{"formula": "Al2 Ge1 Ru3", "sg": "Cmmm", "case": "ruthenium-99 Mössbauer spectra", "xc": "r²SCAN", "average Mössbauer isomer shift (IS) referenced to ruthenium metal [mm/s]": -0.48}
{"formula": "Nb3 Pd2 Ru3", "sg": "Pmmm", "case": "ruthenium-99 Mössbauer spectra", "xc": "r²SCAN", "average Mössbauer isomer shift (IS) referenced to ruthenium metal [mm/s]": -0.03}
{"formula": "Nb1 Ru3 Ta6", "sg": "P2_1/m", "case": "ruthenium-99 Mössbauer spectra", "xc": "r²SCAN", "average Mössbauer isomer shift (IS) referenced to ruthenium metal [mm/s]": -0.03}